Computed values

Compound	Symmetry	Case	Functional	Remark	Result
monoclinic Sn3Se4	C2/m	-	r2SCAN+rVV10	-	modulus of elasticity in shear 17 GPa; Young's modulus E 45 GPa
tetragonal ZrSiO4	I4_1/amd	(110)-oriented surface	DFT-r2SCAN	-	surface energy 1.41 J/m²
tetragonal TaZn2Tl	P4/mmm	-	SevenNet-l3i5 (machine-learned potential)	-	volume 17.5 Å3/atom
WNbMo3	R3m	-	LAK	-	formation energy per atom -0.06 eV atom⁻¹
monoclinic Hf4FeNiP2	Pm	-	DFT-r2SCAN	-	C11 312 GPa; C12 110 GPa; C13 89.5 GPa; C22 272 GPa; C23 129 GPa; C33 251 GPa
Zn0.74Sn0.19Ge0.07Ox glass	-	-	DFT-r2SCAN	a learned potential made the glass	dielectric constant κ (static) 12.767
hexagonal CsLi(NH2)2	P6_222	-	DFT-r2SCAN	-	absolute value of the nuclear quadrupole coupling constant of lithium 0.147 MHz; highest NQR transition frequency for Li 0.078 MHz; EFG Vzz (N) -7.83 ×10²¹ V/m²; electric field gradient asymmetry η at the nitrogen nucleus 0.74; absolute value of the nuclear quadrupole coupling constant of nitrogen 3.87 MHz; highest NQR transition frequency for N 3.62 MHz
trigonal Rb3CuMn2Br9	P-3m1	-	r2SCAN+U+rVV10	-	bare plasma frequency ωpl 1.19 eV; √⟨v_F²⟩ 3.33 ×10⁵ m/s; λ × ρ0 125 ×10⁻¹⁶ Ω m²; lowest free-carrier plasma energy 1.02 eV; plasma frequency along the direction where it is highest 1.26 eV; resistivity × MFP along the best axis 112 ×10⁻¹⁶ Ω m²